KBa2Y(CN2)4 (No. 89)
functional: PBEsol, at the ground state's structure
estimated depth of the Ce³⁺ 5d level below the conduction band edge: 0.25 eV

Sr9Lu3ScGa2O18 (No. 147)
functional: PBEsol, at the ground state's structure
estimated depth of the Ce³⁺ 5d level below the conduction band edge: 0.54 eV

La3Sb5O12 (No. 217)
functional: PBEsol, at the ground state's structure
estimated depth of the Ce³⁺ 5d level below the conduction band edge: 0.38 eV

LaBO3 (lanthanum orthoborate) (No. 15)
functional: r²SCAN+U, at the ground state's structure
estimated depth of the Ce³⁺ 5d level below the conduction band edge: 0.50 eV

La2Si2O7 (lanthanum pyrosilicate) (No. 12)
functional: r²SCAN+U, at the ground state's structure
estimated depth of the Ce³⁺ 5d level below the conduction band edge: 0.46 eV

CaLuHfO3N (No. 62)
functional: PBEsol, at the ground state's structure
estimated depth of the Ce³⁺ 5d level below the conduction band edge: 0.52 eV

Gd4Lu2Al9SiO23N (No. 5), site: Gd1
functional: PBEsol, at the ground state's structure
estimated depth of the Ce³⁺ 5d level below the conduction band edge: 0.62 eV

Sr3La(BO3)3 (No. 148)
functional: r²SCAN+U, at the ground state's structure
estimated depth of the Ce³⁺ 5d level below the conduction band edge: 0.61 eV